Computed values

With r²SCAN + spin-orbit coupling, we obtain for p-type carriers in PdCdF6 (R-3) (remark: The holes are so heavy that they may hop rather than move in bands, which the calculation assumes) a highest power factor over relaxation time (300 K) of 16 ×10¹⁰ W/(m K² s), a highest power factor over relaxation time (600 K) of 14 ×10¹⁰ W/(m K² s) and a highest power factor over relaxation time (900 K) of 13 ×10¹⁰ W/(m K² s).